triclinic Ga<sub>28</sub>Al<sub>3</sub>SbO<sub>48</sub> (No. 1) was studied in DFT-HSE06, where its conventional cell volume (Z = 1) equals 847.2 Å³.